Crystal & Symmetry & Method & Result \\
\hline
LaH2Cl & P6/mmm & PET-OMAD-S (machine-learned potential) & cell volume V (4 atoms) 80.21 Å³ \\
Re5Co2 & R-3m & r²SCAN & cell volume V (hexagonal axes) 291.7 Å³; number of atoms in the cell 21; volume per atom 13.89 Å³ \\
Li2PbGeS2Se2 & P2 & PET-OMat-S (machine-learned potential) & cell volume V (16 atoms) 367.9 Å³; volume per atom 22.99 Å³ \\
TiFeAl & Pnma & r²SCAN & cell volume V (12 atoms) 169.9 Å³ \\
SnO2 & Pbca & PBEsol & cell volume V 305.5 Å³; number of formula units Z 8 \\
LaY2Ni6 & P6/mmm & r²SCAN & cell volume V 159.7 Å³; number of atoms in the cell 9 \\
CGeSi14 & P-42m & PET-MAD-S 1.6 (machine-learned potential) & cell volume V (16 atoms) 300.3 Å³; volume per atom 18.77 Å³ \\
Heusler Co2MnSb & Fm-3m & r²SCAN & cell volume V (16 atoms) 213.1 Å³ \\
Ba2ZnH6 & P-3m1 & r2SCAN+rVV10 & cell volume V (Z = 1) 118.3 Å³ \\
HgZn4Se3Te2 & R3m & HISS & cell volume V (hexagonal axes, 30 atoms) 781.8 Å³ \\
Ba2Cu3AgO4 & C2/m & PBEsol & cell volume V (20 atoms) 330.5 Å³; volume per atom 16.53 Å³ \\
2H-AuAlO2 & P63/mmc & PBEsol & cell volume V (Z = 2) 88.55 Å³; volume per atom 11.07 Å³ \\